rhombohedral La-Y-Mg compound La2YMg2 (R-3m), spin-orbit: if heavy by anisotropic Eliashberg theory in r2SCAN -> anisotropic Eliashberg Tc (r2SCAN, with any spin-orbit correction) 0.8 K